Calculated properties

* NiZrSnS3 (P21/m): r2SCAN+rVV10 hole DOS mass mdh 3.0 mₑ, 300 K effective density of valence-band states NV 1.3e+20 cm⁻³, energy separation between the two highest valence bands 0.18 eV
* AgTeSe (P1): r2SCAN+rVV10 hole DOS mass mdh 1.5 mₑ, 300 K effective density of valence-band states NV 4.6e+19 cm⁻³, energy separation between the two highest valence bands 0.40 eV
* PbO (Aem2): r2SCAN+rVV10 hole DOS mass mdh 1.8 mₑ, 300 K effective density of valence-band states NV 6.2e+19 cm⁻³, energy separation between the two highest valence bands 1.11 eV
* LiAuBr4 (P21/c): r2SCAN+rVV10 hole DOS mass mdh 2.5 mₑ, 300 K effective density of valence-band states NV 9.8e+19 cm⁻³, energy separation between the two highest valence bands 0.00 eV
* BaBi2F12 (P1): r2SCAN+rVV10 hole DOS mass mdh 17 mₑ, 300 K effective density of valence-band states NV 1.7e+21 cm⁻³, energy separation between the two highest valence bands 0.01 eV
* KTaH2Cl8 (P-1): r2SCAN+rVV10 hole DOS mass mdh 18 mₑ, 300 K effective density of valence-band states NV 2e+21 cm⁻³, energy separation between the two highest valence bands 0.00 eV
* GaSe2 (P-1): r2SCAN+rVV10 hole DOS mass mdh 4.0 mₑ, 300 K effective density of valence-band states NV 2e+20 cm⁻³, energy separation between the two highest valence bands 1.09 eV
* CaHI2 (C2/m): r2SCAN+rVV10 hole DOS mass mdh 4.9 mₑ, 300 K effective density of valence-band states NV 2.7e+20 cm⁻³, energy separation between the two highest valence bands 0.00 eV
* As2SeS2 (P21/c): r2SCAN+rVV10 hole DOS mass mdh 1.1 mₑ, 300 K effective density of valence-band states NV 2.7e+19 cm⁻³, energy separation between the two highest valence bands 0.14 eV
* LaPSe4 (P21/m): r2SCAN+rVV10 hole DOS mass mdh 3.8 mₑ, 300 K effective density of valence-band states NV 1.9e+20 cm⁻³, energy separation between the two highest valence bands 0.09 eV
* LiMnI3 (C2/m): r2SCAN+U+rVV10 hole DOS mass mdh 4.0 mₑ, 300 K effective density of valence-band states NV 2e+20 cm⁻³, ΔE to next VB (same spin) 0.00 eV
* Rb(N2)(N3) (Pmmn): r2SCAN+rVV10 hole DOS mass mdh 3.7 mₑ, 300 K effective density of valence-band states NV 1.8e+20 cm⁻³, energy separation between the two highest valence bands 0.00 eV
* C5H3CuN5O2 (C2/c): r2SCAN+rVV10 hole DOS mass mdh 13 mₑ, 300 K effective density of valence-band states NV 1.2e+21 cm⁻³, ΔE to next VB (same spin) 0.00 eV
* In2VBr5 (Fmm2): r2SCAN+U+rVV10 hole DOS mass mdh 2.3 mₑ, 300 K effective density of valence-band states NV 8.8e+19 cm⁻³, ΔE to next VB (same spin) 0.02 eV
* ScVCl6 (C2/c): r2SCAN+U+rVV10 hole DOS mass mdh 15 mₑ, 300 K effective density of valence-band states NV 1.5e+21 cm⁻³, ΔE to next VB (same spin) 0.02 eV
* Mn2PtSe6 (C2/m): r2SCAN+rVV10 hole DOS mass mdh 2.2 mₑ, 300 K effective density of valence-band states NV 8e+19 cm⁻³, ΔE to next VB (same spin) 0.05 eV
* BaZrBr6 (C2/m): r2SCAN+rVV10 hole DOS mass mdh 3.1 mₑ, 300 K effective density of valence-band states NV 1.3e+20 cm⁻³, energy separation between the two highest valence bands 0.06 eV